{"formula": "monoclinic La₄PSeS₂", "sg": "P2/m", "xc": "r2SCAN+rVV10", "La 5d partial density of states at the Fermi level per eV per La atom": 0.65, "La 4f partial density of states at the Fermi level per eV per La atom": 0.14, "P 3p partial density of states at the Fermi level per eV per P atom": 0.074, "Se 4p partial density of states at the Fermi level per eV per Se atom": 0.063, "S 3p partial density of states at the Fermi level per eV per S atom": 0.054}
{"formula": "cubic MnFeCoSi", "sg": "F-43m", "xc": "r2SCAN", "Mn 3d partial density of states at the Fermi level per eV per Mn atom": 0.30, "Fe 3d partial density of states at the Fermi level per eV per Fe atom": 0.58, "Co 3d partial density of states at the Fermi level per eV per Co atom": 0.22, "Si 3p partial density of states at the Fermi level per eV per Si atom": 0.071}
{"formula": "Sc12Co5Al", "sg": "Immm", "xc": "r2SCAN", "Sc 3d partial density of states at the Fermi level per eV per Sc atom": 0.70, "Co 3d partial density of states at the Fermi level per eV per Co atom": 0.39, "Al 3p partial density of states at the Fermi level per eV per Al atom": 0.55}
{"formula": "tetragonal Hf₂Ni₂Rh₄C", "sg": "I4/mmm", "xc": "r2SCAN", "Hf 5d partial density of states at the Fermi level per eV per Hf atom": 0.004, "Ni 3d partial density of states at the Fermi level per eV per Ni atom": 0.010, "Rh 4d partial density of states at the Fermi level per eV per Rh atom": 0.030, "C 2p partial density of states at the Fermi level per eV per C atom": 0.016}